Calculated properties

At the PBEsol level, Mg2B in C2/m (remark: doubtful: it relaxed to a cell whose proportions differ from the given one's by over 8%) shows a unit cell volume of 188.3 Å³ and a number of formula units Z of 4. According to r2SCAN+rVV10, BaTiS3 in P21/m has a unit cell volume (10 atoms) of 242.4 Å³ and a volume per atom of 24.24 Å³. According to MACE-MPA-0 (machine-learned potential), In2RhLi in No. 225 has a unit cell volume of 279.1 Å³ and a number of formula units Z of 4. At the r2SCAN+U level, Mo4GaLi2Rb3O16 in No. 122 shows a unit cell volume of 1666 Å³ and a number of formula units Z of 4. According to HSE06, TlKTe2 in No. 140 has a unit cell volume (Z = 4) of 575.0 Å³. According to PBE0, Au2RbCs in No. 123 has a unit cell volume of 156.6 Å³ and a number of formula units Z of 1. According to PET-OMat-S (machine-learned potential), PtCoZr4 in No. 124 has a unit cell volume (12 atoms) of 233.8 Å³ and a volume per atom of 19.48 Å³. At the SevenNet-l3i5 (machine-learned potential) level, Al5In2As7 in No. 119 shows a unit cell volume (Z = 2) of 708.3 Å³. At the r2SCAN level, TiPdGe in Pnma shows a unit cell volume (12 atoms) of 186.0 Å³ and a volume per atom of 15.50 Å³. According to AM05, AuCu3-type Pd3La has a unit cell volume of 71.34 Å³, a number of atoms in the cell of 4 and a volume per atom of 17.84 Å³. At the PBEsol level, BaGeO3 in No. 38 shows a unit cell volume of 139.3 Å³ and a number of atoms in the cell of 10. According to r2SCAN, FeF4 in No. 14 has a unit cell volume (10 atoms) of 124.8 Å³.